Calculated properties

r2SCAN+rVV10 gives CsYTe2 (R-3m) a total magnetic moment of 0.00 μB per formula unit.
PBE gives BaIrGe (P2_13) a total magnetic moment of 0.00 μB per formula unit.
r2SCAN predicts that FeV3N4 (P63/mmc) (remark: the magnetic order is undecided) has a total magnetic moment of 2.67 μB per formula unit.
r2SCAN+rVV10 gives TlCoTe2 (P-3m1) a total magnetic moment of 0.00 μB per formula unit.
HSEsol predicts that LuCuMg3S5 (P3m1) has a total magnetic moment of 0.00 μB per formula unit.
HSEsol gives Cs2AgCuCl6 (I4/mmm) a total magnetic moment of 0.00 μB per formula unit.
r2SCAN gives ScUS3 (Cmcm) a total magnetic moment of 0.00 μB per formula unit.
r2SCAN gives Na3MnRh3S8 (R-3m) a total magnetic moment of 0.00 μB per formula unit.
r2SCAN predicts that hexagonal WC (P-6m2) has a total magnetic moment of 0.00 μB per formula unit.
PBEsol gives CrPt6P (P4/mmm) (remark: another spin order may be lower) a total magnetic moment of 3.80 μB per formula unit.
r2SCAN+rVV10 gives VPtS2Se2 (P2/m) (remark: another spin order may be lower) a total magnetic moment of 1.21 μB per formula unit.
r2SCAN predicts that Ba2BC2N2(CN) (Imm2) has a total magnetic moment of 0.00 μB per formula unit.
r2SCAN predicts that SrAl2SiO6 (Cmcm) has a total magnetic moment of 0.00 μB per formula unit.
r2SCAN predicts that BeZr2SiTe2 (P-4m2) (remark: the magnetic order is undecided) has a total magnetic moment of 0.00 μB per formula unit.
PBE+U gives AgCoGe2O6 (C2/c) a total magnetic moment of 0.00 μB per formula unit.
r2SCAN predicts that CoCl2 (I-42d) (remark: not the ground state) has a total magnetic moment of 3.0 μB per formula unit.
r2SCAN predicts that YAl3N4 (Pmn2_1) has a total magnetic moment of 0.00 μB per formula unit.
revPBE+D3 gives BaMnF4 (Cmc2_1) (remark: in its own antiferromagnetic order) a total magnetic moment of 0.00 μB per formula unit.
r2SCAN+rVV10 gives SrSnAs2 (I4/mcm) a total magnetic moment of 0.00 μB per formula unit.
HISS predicts that Mn2Co3Si (Cmmm) has a total magnetic moment of 10.39 μB per formula unit.
r2SCAN predicts that NaCaHoH6 (P-6) (remark: 4f moments left out) has a total magnetic moment of 0.00 μB per formula unit.
LDA gives CoFe (C2/m) a total magnetic moment of 4.47 μB per formula unit.
r2SCAN predicts that Y12MgCo6 (Im-3) has a total magnetic moment of 0.00 μB per formula unit.
r2SCAN gives KYP2O6 (P6_3/mmc) a total magnetic moment of 0.00 μB per formula unit.